Computed values

r²SCAN run on Ag₂FPd (space group P6̄m2, No. 187) finished: computed band gap Eg = 0.00 eV
r²SCAN+rVV10 run on Pm-3m ZrRh3(111) on P63/mmc MoTe2(0001) finished: shortest interfacial contact distance = 2.61 Å, interface dipole = 0.24 eV
r²SCAN run on NSi₃Ta₅ (space group P6₃/mcm, No. 193) finished: ρ = 12.96 g/cc, E_hull (compound itself excluded from the hull) = 57 meV atom⁻¹, cohesive energy of the solid = 7.22 eV/atom, Fermi-level density of states = 0.33 per eV per atom
r²SCAN run on Ag₄In₃Sr₂Zn (space group P4̄m2, No. 115) finished: electron occupation of the 5p subshell per indium atom = 2.8, occupied In 5p band center relative to the Fermi level = -2.09 eV